Calculated properties

Compound & Space group & Functional & Result \\
\hline
ordered Cd$_{0.5}$Zn$_{0.5}$Cl$_2$ & C2/m & r2SCAN+rVV10 shifted to the HSE06 gap & n(0) 1.86; ε$_{inf}$ 3.47; refractive index at 589 nm 1.89; optical anisotropy Δn in the long-wavelength limit 0.052; double refraction for 589 nm light 0.055; Abbe number V$_d$ 40 \\
C20H20Br2CuN4O4 & P-1 & r2SCAN+rVV10 shifted to the HSE06 gap & n(0) 1.75; ε$_{inf}$ 3.07; refractive index at 589 nm 1.79; optical anisotropy Δn in the long-wavelength limit 0.271; double refraction for 589 nm light 0.298; Abbe number V$_d$ 26 \\
F8 Hg1 Li2 Sr1 & P$\bar{1}$ & r2SCAN shifted to the HSE06 gap & n(0) 1.92; ε$_{inf}$ 3.70; refractive index at 589 nm 2.54; optical anisotropy Δn in the long-wavelength limit 0.884; double refraction for 589 nm light 2.105; E$_{onset}$ (direct absorption, α = 1/μm) 1.56 eV \\
Cr3 O12 Sr1 Ti4 & Im$\bar{3}$ & r2SCAN+U shifted to the HSE06 gap & n(0) 2.42; ε$_{inf}$ 5.86; refractive index at 589 nm 2.72; E$_{onset}$ (direct absorption, α = 1/μm) 2.05 eV; calculated absorption onset relative to the band gap 0.39 eV; E$_{onset}$ (direct absorption, α = 10/μm) 2.59 eV \\
Au2 Ba1 O2 & I4$_1$/amd & r2SCAN shifted to the HSE06 gap + SOC & n(0) 2.45; ε$_{inf}$ 5.99; refractive index at 589 nm 2.66; optical anisotropy Δn in the long-wavelength limit 0.005; double refraction for 589 nm light 0.033; E$_{onset}$ (direct absorption, α = 1/μm) 2.36 eV \\
C$_{14}$H$_{15}$BrN$_2$O$_4$ & P2$_1$ & r2SCAN+rVV10 shifted to the HSE06 gap & n(0) 1.69; ε$_{inf}$ 2.85; refractive index at 589 nm 1.72; optical anisotropy Δn in the long-wavelength limit 0.147; double refraction for 589 nm light 0.163; Abbe number V$_d$ 32 \\
La1 O8 Sr3 Ti2 & P1 & r2SCAN+U shifted to the HSE06 gap & n(0) 2.30; ε$_{inf}$ 5.29; optical anisotropy Δn in the long-wavelength limit 0.320; double refraction for 589 nm light 1.165; E$_{onset}$ (direct absorption, α = 1/μm) 1.56 eV \\
Cs2 Np1 O6 Tl3 & C2/m & r2SCAN shifted to the HSE06 gap & n(0) 2.09; ε$_{inf}$ 4.38; refractive index at 589 nm 2.18; optical anisotropy Δn in the long-wavelength limit 0.096; double refraction for 589 nm light 0.104; E$_{onset}$ (direct absorption, α = 1/μm) 3.27 eV \\
O6 Te1 Tl6 & R$\bar{3}$ & r2SCAN shifted to the HSE06 gap & n(0) 2.57; ε$_{inf}$ 6.60; refractive index at 589 nm 2.84; optical anisotropy Δn in the long-wavelength limit 0.046; double refraction for 589 nm light 0.080; E$_{onset}$ (direct absorption, α = 1/μm) 2.67 eV \\
BF3 & P21/c & r2SCAN+rVV10 shifted to the HSE06 gap & n(0) 1.32; ε$_{inf}$ 1.74; refractive index at 589 nm 1.32; optical anisotropy Δn in the long-wavelength limit 0.028; double refraction for 589 nm light 0.028; Abbe number V$_d$ 140 \\
Al2SbTe4 & P4/nnc & r2SCAN+rVV10 shifted to the HSE06 gap & n(0) 3.22; ε$_{inf}$ 10.4; refractive index at 589 nm 4.28; optical anisotropy Δn in the long-wavelength limit 0.427; double refraction for 589 nm light 1.265; E$_{onset}$ (direct absorption, α = 1/μm) 2.13 eV \\
Ac2 Ba1 Be1 S5 & I4/mcm & r2SCAN shifted to the HSE06 gap & n(0) 2.37; ε$_{inf}$ 5.63; refractive index at 589 nm 2.48; optical anisotropy Δn in the long-wavelength limit 0.033; double refraction for 589 nm light 0.038; Abbe number V$_d$ 17 \\